Crystal  Space group  Theory  Result  experiment
Ta₄Nb₂C₃As₃  C2/c  r²SCAN  energy above the hull (EAH) 16 meV atom⁻¹; cohesive energy 7.05 eV per atom; total density of states (TDOS) at EF 0.30 per eV per atom; bare electronic specific heat coefficient γ 8.4 mJ/(mol K²); ρ 11.35 g/cm^3; formation energy with SOC -0.697 eV per atom  -
Ni2AsSe3  P-3m1  r2SCAN+rVV10  energy above the hull (EAH) 76 meV atom⁻¹; cohesive energy 3.76 eV per atom; total density of states (TDOS) at EF 0.49 per eV per atom; bare electronic specific heat coefficient γ 7.02 mJ/(mol K²); ρ 6.82 g/cm^3  -
Mg₃RuRh₂Sn₃  P6̄2m  r²SCAN  energy above the hull (EAH) 52 meV atom⁻¹; cohesive energy 3.94 eV per atom; total density of states (TDOS) at EF 0.41 per eV per atom; bare electronic specific heat coefficient γ 8.64 mJ/(mol K²); ρ 7.59 g/cm^3; formation energy with SOC -0.372 eV per atom  -
CaZnGe  P4/nmm  r²SCAN  energy above the hull (EAH) 55 meV atom⁻¹; cohesive energy 3.05 eV per atom; total density of states (TDOS) at EF 0.14 per eV per atom; bare electronic specific heat coefficient γ 0.99 mJ/(mol K²); ρ 4.70 g/cm^3  -
Ba₂Sn₂Ge  C2/m  r²SCAN  energy above the hull (EAH) 114 meV atom⁻¹; cohesive energy 3.52 eV per atom; total density of states (TDOS) at EF 0.42 per eV per atom; bare electronic specific heat coefficient γ 4.95 mJ/(mol K²); ρ 5.66 g/cm^3; formation energy with SOC -0.624 eV per atom  -
Cr₂Rh₃Ir₃  P6̄m2  r²SCAN  energy above the hull (EAH) 30 meV atom⁻¹; cohesive energy 5.76 eV per atom; total density of states (TDOS) at EF 0.89 per eV per atom; bare electronic specific heat coefficient γ 16.72 mJ/(mol K²); ρ 15.1 g/cm^3; formation energy with SOC -0.177 eV per atom  -
La₆Ag₂Al  Immm  r²SCAN  energy above the hull (EAH) 54 meV atom⁻¹; cohesive energy 3.84 eV per atom; total density of states (TDOS) at EF 1.22 per eV per atom; bare electronic specific heat coefficient γ 25.92 mJ/(mol K²); ρ 6.29 g/cm^3  -
Pd3Pt4Zn2  C2/m  r²SCAN  energy above the hull (EAH) 49 meV atom⁻¹; cohesive energy 4.51 eV per atom; total density of states (TDOS) at EF 0.79 per eV per atom; bare electronic specific heat coefficient γ 16.74 mJ/(mol K²); ρ 15.38 g/cm^3; formation energy with SOC -0.287 eV per atom  -
SrHfPd₂  P4/mmm  r²SCAN  energy above the hull (EAH) 38 meV atom⁻¹; cohesive energy 4.71 eV per atom; total density of states (TDOS) at EF 0.54 per eV per atom; bare electronic specific heat coefficient γ 5.12 mJ/(mol K²); ρ 9.17 g/cm^3; formation energy with SOC -0.622 eV per atom  -
Sr₃LaIn₄  P4/mmm  r²SCAN  energy above the hull (EAH) 26 meV atom⁻¹; cohesive energy 2.93 eV per atom; total density of states (TDOS) at EF 0.54 per eV per atom; bare electronic specific heat coefficient γ 10.16 mJ/(mol K²); ρ 5.45 g/cm^3  -
MgTiNi₁₄  P4/mmm  r²SCAN  energy above the hull (EAH) 51 meV atom⁻¹; cohesive energy 4.57 eV per atom; total density of states (TDOS) at EF 1.01 per eV per atom; bare electronic specific heat coefficient γ 37.9 mJ/(mol K²); ρ 8.39 g/cm^3  -
ZrSiS  P4/nmm  r²SCAN  energy above the hull (EAH) 0.0 meV atom⁻¹; cohesive energy 5.79 eV per atom; total density of states (TDOS) at EF 0.12 per eV per atom; bare electronic specific heat coefficient γ 0.84 mJ/(mol K²); ρ 4.90 g/cm^3  density = 4.96 g/cm³ (tetragonal, calculated from X-ray cell)
VPd₁₂Te₃  P4/mmm  r²SCAN  energy above the hull (EAH) 93 meV atom⁻¹; cohesive energy 3.98 eV per atom; total density of states (TDOS) at EF 0.94 per eV per atom; bare electronic specific heat coefficient γ 35.4 mJ/(mol K²); ρ 10.88 g/cm^3; formation energy with SOC -0.181 eV per atom  -
CsHgAmSe₃  Cmcm  r2SCAN+rVV10  energy above the hull (EAH) 0.0 meV atom⁻¹; cohesive energy 3.34 eV per atom; total density of states (TDOS) at EF 0.41 per eV per atom; bare electronic specific heat coefficient γ 5.82 mJ/(mol K²); ρ 7.11 g/cm^3; formation energy with SOC -1.322 eV per atom  -
Ag₇Te₂Se₂  Cm  r²SCAN  energy above the hull (EAH) 38 meV atom⁻¹; cohesive energy 2.77 eV per atom; total density of states (TDOS) at EF 0.44 per eV per atom; bare electronic specific heat coefficient γ 11.4 mJ/(mol K²); ρ 7.31 g/cm^3; formation energy with SOC -0.073 eV per atom  -
WPt2Ag  P4/mmm  r²SCAN  energy above the hull (EAH) 48 meV atom⁻¹; cohesive energy 5.76 eV per atom; total density of states (TDOS) at EF 0.42 per eV per atom; bare electronic specific heat coefficient γ 3.96 mJ/(mol K²); ρ 17.96 g/cm^3; formation energy with SOC -0.192 eV per atom  -
Pd₆Cu₂Si  P4₂/mnm  r²SCAN  energy above the hull (EAH) 0.0 meV atom⁻¹; cohesive energy 4.45 eV per atom; total density of states (TDOS) at EF 0.30 per eV per atom; bare electronic specific heat coefficient γ 6.48 mJ/(mol K²); ρ 10.61 g/cm^3  -
Sr₃La₃MgTe₈  R3̄m  r2SCAN+rVV10  energy above the hull (EAH) 70 meV atom⁻¹; cohesive energy 4.45 eV per atom; total density of states (TDOS) at EF 0.28 per eV per atom; bare electronic specific heat coefficient γ 9.8 mJ/(mol K²); ρ 5.20 g/cm^3; formation energy with SOC -1.749 eV per atom  -
Sr₂PdZnGa₂  Ibam  r²SCAN  energy above the hull (EAH) 63 meV atom⁻¹; cohesive energy 3.00 eV per atom; total density of states (TDOS) at EF 0.62 per eV per atom; bare electronic specific heat coefficient γ 8.76 mJ/(mol K²); ρ 5.51 g/cm^3  -
Ba₂Ni₂Sn₂N  C2/m  r²SCAN  energy above the hull (EAH) 0.0 meV atom⁻¹; cohesive energy 4.10 eV per atom; total density of states (TDOS) at EF 0.43 per eV per atom; bare electronic specific heat coefficient γ 7.07 mJ/(mol K²); ρ 6.24 g/cm^3; formation energy with SOC -0.576 eV per atom  -
BiNb3Te3  P63/m  r2SCAN+rVV10  energy above the hull (EAH) 54 meV atom⁻¹; cohesive energy 4.72 eV per atom; total density of states (TDOS) at EF 0.36 per eV per atom; bare electronic specific heat coefficient γ 6.02 mJ/(mol K²); ρ 7.84 g/cm^3; formation energy with SOC -0.383 eV per atom  -
Ba₃Au₉Sn₂  Immm  r²SCAN  energy above the hull (EAH) 57 meV atom⁻¹; cohesive energy 3.66 eV per atom; total density of states (TDOS) at EF 0.32 per eV per atom; bare electronic specific heat coefficient γ 10.5 mJ/(mol K²); ρ 11.65 g/cm^3; formation energy with SOC -0.544 eV per atom  -
V₂B  I4/mcm  r²SCAN  energy above the hull (EAH) 55 meV atom⁻¹; cohesive energy 5.79 eV per atom; total density of states (TDOS) at EF 0.58 per eV per atom; bare electronic specific heat coefficient γ 4.11 mJ/(mol K²); ρ 6.00 g/cm^3  -
Ag₂Au₃Al₂  C2/m  r²SCAN  energy above the hull (EAH) 101 meV atom⁻¹; cohesive energy 3.48 eV per atom; total density of states (TDOS) at EF 0.26 per eV per atom; bare electronic specific heat coefficient γ 4.20 mJ/(mol K²); ρ 11.73 g/cm^3; formation energy with SOC -0.179 eV per atom  -